crystal, symmetry, theory, result
Ca2ScNbO6, P21/c, r²SCAN, shortest Nb–O distance 1.99 angstrom; shortest Sc–O distance 2.10 angstrom; shortest Ca–O distance 2.33 angstrom
Eu2GdO6Os, #148, r²SCAN, shortest Os–O distance 2.00 angstrom; shortest Gd–O distance 2.26 angstrom; shortest Eu–O distance 2.42 angstrom
PdRuSb6, #12, r2SCAN+rVV10, shortest Ru–Sb distance 2.60 angstrom; shortest Pd–Sb distance 2.66 angstrom
Ca2Mg3, #123, r²SCAN, minimum Mg–Mg interatomic distance 3.17 angstrom; shortest Ca–Mg distance 3.41 angstrom